DFT results

Calculations on the point defect Zrᵢ in cubic Sr₆ZrO₈ (Fm3̄m, cubic) (at the allowed chemical potentials that minimize its formation energy) with r2SCAN with HSE06 band edges yield a formation energy with Fermi level at valence band top (charge -2) of 13.72 eV, a formation energy with Fermi level at valence band top (charge -3) of 19.36 eV and a formation energy with Fermi level at valence band top (charge -4) of 25.20 eV. Calculations on La4C2N5 (C2/m) with DFT-r2SCAN yield a unscreened plasma energy of free electrons of 2.49 eV, a least unscreened plasma energy over polarisations of 1.43 eV, a lowest plasmon of 10.91 eV, a sunlight absorbed by an opaque piece of 71 %, a daylight through a 10 nm film of 61 % and a width of hyperbolic range of 0.14 eV. With DFT-r2SCAN, we obtain for tetragonal Ag₂Au₄Sb (I4/mmm, tetragonal) a reflectance (450 nm) of 64 %, a reflectance (550 nm) of 70 %, a reflectance (633 nm) of 67 % and a reflectance (650 nm) of 68 %. With DFT-PBEsol, we obtain for tetragonal BaYTe₂ (P4/mmm, tetragonal) a lowest optical phonon at the zone centre (negative if imaginary) of 46.26 cm⁻¹. With PET-MAD-S 1.6 (machine-learned potential), we obtain for tetragonal CaPtN (P4/mmm, tetragonal) a shear modulus (Hill average) of 53.33 GPa, a Young's modulus (Hill average) of 137.4 GPa, an elastic constant C11 of 118.9 GPa, an elastic constant C12 of 50.77 GPa, an elastic constant C13 of 59.10 GPa and an elastic constant C33 of 616.3 GPa. Calculations on P2/c NiWO4(010) on Cmc21 Si2N2O(010) with r2SCAN+rVV10 with HSE06 band edges yield a valence offset (film less substrate) of -1.47 eV and a conduction offset (film less substrate) of -4.23 eV. Calculations on MoPt2Si3 on BeTe(001) with r2SCAN with HSE06 band edges (remark: this method failed its lab check) yield an electron barrier of 1.92 eV and a hole barrier of 0.49 eV. With DFT-r2SCAN, we obtain for the point defect Bᵢ in tetragonal Sc₄SiS₃ (I4/mmm, tetragonal) a binding energy of one added B atom of -2.92 eV, a volume that one added B atom takes up of 10.3 Å³ and a change of the cell's net moment with one B atom added of 0.00 μB.